DFT results

| formula | symmetry | theory | remark | result |
|---|---|---|---|---|
| Gd1 Na1 Se2 | R-3m | HSE06+SOC | other calculations of this phase find no net moment | net moment 6.95 μB/formula unit |
| Hf1 Ir2 Zn1 | Fm-3m | r²SCAN | - | magnetic moment 0.00 μB/formula unit |
| Ir4 Mg3 Sn1 | Pmmm | r²SCAN | - | magnetic moment 0.00 μB/formula unit |
| Cr1 S2 | Pa-3 | WC | - | net magnetic moment 2.07 μB per formula unit |
| Na4TeI2 | R-3m | r2SCAN+rVV10 | - | net moment 0.00 μB/formula unit |
| TlInS2-II | R-3m | r2SCAN+rVV10 | - | total magnetic moment 0.00 μB per formula unit |
| Mo1 N4 Si2 | P63/mmc | r²SCAN | - | magnetic moment 0.00 μB/formula unit |
| Hf1 Sr2 Zn1 | P4/mmm | r²SCAN | - | magnetic moment 0.13 μB/formula unit |
| MgNiSiO4 olivine | - | r2SCAN+U+rVV10 | - | magnetic moment per formula unit 0.00 μB |
| Mn1 O13 Te6 | R-3 | r2SCAN+U | - | net magnetic moment 0.00 μB/formula unit |
| Ag2 S3 Sn1 Zn1 | Ima2 | r2SCAN+rVV10 | - | magnetic moment per formula unit 0.00 μB |
| Au1 Ba1 Sn3 | I4mm | r²SCAN | - | magnetic moment 0.00 μB/formula unit |
| C1 Cr1 Ge1 Mn2 | I4/mcm | PBEsol | doubtful; other calculations of this phase find no net moment | magnetic moment 1.72 μB per formula unit |
| Ag2 Cu1 O4 P1 | P-1 | r2SCAN+rVV10 | - | net moment per formula unit 0.00 μB |
| Ir1 K1 Pt2 S6 | C2/m | r²SCAN | - | total spin moment per formula unit 0.00 μB |
| Cr3 K1 O8 | C2/m | HSE06 | other calculations of this phase find no net moment | total spin moment per formula unit 3.0 μB |
| As1 Na3 Se4 | I-43m | r2SCAN+rVV10 | - | net magnetic moment 0.00 μB/formula unit |
| Br1 N1 Si1 | Iba2 | r²SCAN | - | magnetic moment 0.00 μB/formula unit |
| As1 Cr1 Fe1 O5 | C2/c | r²SCAN | - | magnetic moment 0.00 μB/formula unit |
| layered LiNiO2 | R-3m | PBEsol | another spin order may be lower | total spin moment 1.0 μB per formula unit |
| Cl3 Cu1 Sn1 | R3c | r2SCAN+rVV10 | - | total spin moment 0.00 μB/formula unit |
| Co8 Mo1 | I4/mmm | PBEsol | - | magnetic moment 8.91 μB/formula unit |
| Al1 Li1 Mg1 Se5 Zn2 | P3m1 | r²SCAN | - | total magnetic moment 0.00 μB/formula unit |
| double perovskite Sr2MgReO6 | - | PBEsol | - | net moment 0.91 μB/formula unit |
| CoPdNi4 | Pm | HSE06 | another spin order may be lower | net magnetic moment 5.97 μB per formula unit |
| B2 Ni7 Sc3 | Cmmm | r²SCAN | - | total magnetic moment 0.00 μB/formula unit |
| Hf1 Mn2 O9 Pb3 | P-3m1 | HSE06 | - | total spin moment 0.00 μB per formula unit |
| G-type La2Si2O7 | - | r²SCAN | - | total magnetic moment 0.00 μB per formula unit |
| Fe2 Ni2 Ru1 | R-3m | LDA | another spin order may be lower | magnetic moment per formula unit 5.15 μB |
| Cs2 Li1 P2 V1 | Ibam | PBE | another spin order may be lower | magnetic moment 1.00 μB per formula unit |
| Ge4 In1 Sb1 Te6 | P-3m1 | r2SCAN+rVV10 | - | magnetic moment per formula unit 0.00 μB |
| O2 U1 | Fm-3m | HSE06+D3 | in its own antiferromagnetic order | total magnetic moment 0.00 μB/formula unit |